First-principles data

According to r2SCAN + SOC, LaNi4Cu (P-6m2) has a magnetocrystalline anisotropy coefficient of -0.16 MJ/m³, an E_MCA of -0.021 meV per magnetic atom and a magnetic polarization J (spin only) of 0.14 T.

According to r2SCAN + SOC, Ti6Cr7 (R-3m) has a magnetocrystalline anisotropy coefficient of -0.0083 MJ/m³ and an E_MCA of -0.0093 meV per magnetic atom.

At the r2SCAN + SOC level, TiFe2Co5 (I4/mmm) shows a magnetocrystalline anisotropy coefficient of -0.68 MJ/m³, an E_MCA of -0.057 meV per magnetic atom and a magnetic polarization J (spin only) of 1.68 T.

According to r2SCAN + SOC, Mn2RhAu (Pmmm) has a magnetocrystalline anisotropy coefficient of 1.34 MJ/m³ and an E_MCA of 0.25 meV per magnetic atom.

According to r2SCAN + SOC, La2MnNi4Ge3 (P-4m2) has a magnetocrystalline anisotropy coefficient of 0.096 MJ/m³ and an E_MCA of 0.10 meV per magnetic atom.

At the r2SCAN + SOC level, Sc2CoAg (P4/mmm) shows a magnetocrystalline anisotropy coefficient of -0.21 MJ/m³ and an E_MCA of -0.094 meV per magnetic atom.

At the r2SCAN + SOC level, Mn4GeC2As (P-6m2) shows a magnetocrystalline anisotropy coefficient of -0.50 MJ/m³ and an E_MCA of -0.071 meV per magnetic atom.

According to r2SCAN + SOC, SrMn(PO4)2 (C2/m) has a magnetocrystalline anisotropy coefficient of 0.048 MJ/m³ and an E_MCA of 0.044 meV per magnetic atom.

At the r2SCAN + SOC level, Y2Mn2Ni15 (R-3m) shows a magnetocrystalline anisotropy coefficient of 0.43 MJ/m³, an E_MCA of 0.038 meV per magnetic atom, a μ₀H_a of 1.5 T, a magnetic hardness parameter √(K/(μ₀M_s²)) of 1.01, an upper bound on (BH)_max of 105 kJ/m³ and a magnetic polarization J (spin only) of 0.73 T.

At the r2SCAN + SOC level, Bi2MnTiO6 (Pm) shows a magnetocrystalline anisotropy coefficient of 0.46 MJ/m³ and an E_MCA of 0.42 meV per magnetic atom.

At the r2SCAN + SOC level, MoFeNiRh (I-4m2) shows a magnetocrystalline anisotropy coefficient of 0.64 MJ/m³, an E_MCA of 0.20 meV per magnetic atom, a μ₀H_a of 2.7 T, a magnetic hardness parameter √(K/(μ₀M_s²)) of 1.49, an upper bound on (BH)_max of 71 kJ/m³ and a magnetic polarization J (spin only) of 0.60 T.

At the r2SCAN + SOC level, TiPdP (P-62m) shows a magnetocrystalline anisotropy coefficient of -0.25 MJ/m³, an E_MCA of -0.068 meV per magnetic atom and a magnetic polarization J (spin only) of 0.16 T.